Calculations on Zr2PtS4Se2 (Cm) with HSE06+D3(BJ) yield a calculated direct band gap of 1.611 eV.
Calculations on LiSnNO (Pmmn) with DFT-HSE06 yield a calculated direct band gap of 2.385 eV.
Calculations on Sn2GeS6 (P-3m1) with LDA (VWN) yield a calculated direct band gap of 0.923 eV.
Calculations on Ca3HfMn2O9 (P-3m1) with TASK yield a calculated direct band gap of 2.409 eV.
Calculations on the (1 1 0) surface plane of Al2PAs (I-42d) (d_slab = 9.8 Å) with DFT-HSE06 yield a calculated direct band gap of 1.929 eV.
Calculations on Pb5SnTe6 (C2/m) (+1.5% equibiaxial strain in (100)) with HISS yield a calculated direct band gap of 0.953 eV, an energy relative to the unstrained structure of 3.102 meV/atom and an average in-plane stress (tensile positive) of 0.978 GPa.
Calculations on Cs2PdO2 (Immm) with HLE17 yield a calculated direct band gap of 1.275 eV.
Calculations on Ba2ZnWO6 (Fm-3m) with DFT-HSE06 yield a calculated direct band gap of 4.601 eV.
With DFT-PBEsol, we obtain for Co2BiAsS2 (P21) (constrained to the Ir2BiAsS2 lattice) (remark: doubtful: the gap is so narrow that the bands may be crossed or inverted) a calculated direct band gap of 0.328 eV.
Calculations on Ca5Bi2O2 (P4/mmm) (+2.4% equibiaxial strain in (001)) with DFT-HSE06 yield a calculated direct band gap of 1.592 eV, a median energy of optical excitations of 4.537 eV, an energy relative to the unstrained structure of 10.20 meV/atom and an average in-plane stress (tensile positive) of 2.796 GPa.
With r²SCAN+rVV10, we obtain for Ca4PbTe5 (I4/mmm) a calculated direct band gap of 1.574 eV.
Calculations on Cd3S2Se (Pmn21) with DFT-HSE06 yield a calculated direct band gap of 1.745 eV.
With SCAN0, we obtain for LiGeBiSe3 (P3m1) a calculated direct band gap of 1.939 eV.
Calculations on K2Pb2AsSb (P3m1) with HISS yield a calculated direct band gap of 0.890 eV and a directional harmonic mean hole mass ⟨1/mh*⟩⁻¹ of 0.376 m_e.
Calculations on the (1 0 0) surface plane of TeSe (P212121) (d_slab = 9.5 Å) with DFT (LDA) yield a calculated direct band gap of 0.567 eV. Measurements on bulk Se0.5Te0.5 (alloy, P3121) find an optical gap of 0.75 eV (approximate, nominal composition, optical absorption).
Calculations on As2OSe2 (C2/m) with rVV10 yield a calculated direct band gap of 0.808 eV.